Computed values

LaPd₂B₂C (I4/mmm) by derived from r2SCAN and from Eliashberg theory (on PBEsol's linear response) => μ₀H_c(0 K) 8 mT